With PBEsol, we obtain for a (010) film of La2AgSi (about 9 Å thick (on the ordered crystal's own axes), with Cu for the outermost Ag) a work function Φ of 2.88 eV.
Calculations on non-crystalline In$_{2}$O$_{3}$–SiO$_{2}$–SnO$_{2}$ (43.9 mol% In$_{2}$O$_{3}$, 40.3 mol% SiO$_{2}$, 15.8 mol% SnO$_{2}$) with r2SCAN+rVV10 (remark: a learned potential made the glass) yield an average In Born effective charge Z* of 3.25 e, an average O Born effective charge Z* of -1.97 e, an average Si Born effective charge Z* of 3.27 e and an average Sn Born effective charge Z* of 3.90 e.
Calculations on Re$_{2}$Th$_{2}$Si$_{2}$C in C2/m with r2SCAN yield a modulus of the rhenium nuclear quadrupole coupling e²Qq/h of 781 MHz, a highest Re NQR frequency of 219 MHz, a V$_{zz}$(Si) of 3.91 ×10²¹ V/m², an electric field gradient asymmetry η at the silicon nucleus of 0.60, a V$_{zz}$(C) of -3.47 ×10²¹ V/m² and an electric field gradient asymmetry η at the carbon nucleus of 0.27.
Calculations on SrTiO$_{3}$ (strontium titanate) in R$\bar{3}$c with HSE06 yield an electronic dielectric constant of 5.08, an optical index n of 2.25, a refractive index anisotropy (Δn) of 0.003, a sub-bandgap reflectance of 0.149 and an electronic polarizability α$_{e}$ of 8.20 Å³ per formula unit. In the lab, SrTiO3 (Pm-3m) shows an electronic permittivity of 6.1 (refractive index squared). In the lab, SrTiO3 (cubic, Pm-3m) shows a refractive index of 2.41 (298 K). In the lab, SrTiO3 (phase not stated) shows a size of the birefringence of 0.001 (single crystal, 99% 18O-substituted, ferroelectric, approximate low-temperature maximum, zero field, rotating analyzer).
With r2SCAN, we obtain for In$_{2}$AuBa$_{6}$N in P2$_{1}$/c an indium site moment of 0.36 μB.
With r2SCAN+U, we obtain for VMg$_{4}$O$_{5}$ in C2/m a G-modulus of 129 GPa and a Young modulus of 310 GPa.
With r2SCAN+rVV10 shifted to the HSE06 gap, we obtain for C$_{14}$H$_{17}$NO in P$\bar{1}$ a n(0) of 1.79, an electronic dielectric constant of 3.19, an index of refraction at 589 nm of 1.84, a long-wavelength birefringence of 0.319, a Δn(589 nm) of 0.386 and an Abbe number V$_{d}$ of 18.
Calculations on SnZrPd$_{2}$ in Fm$\bar{3}$m with vdW-DF-cx yield an atomic volume of 17.6 Å3/atom.